Calculated properties

α-tin monosulfide (Pnma) by r²SCAN → net moment 0.00 μB/formula unit
CsOsTaO6 (Imma) by r²SCAN → net moment 2.00 μB/formula unit
Y₃Rh₂Ge₃ (Cmcm) by PBEsol → net moment 0.00 μB/formula unit
RbPa₂Br₈ (P1̄) by r2SCAN+rVV10 → net moment 3.00 μB/formula unit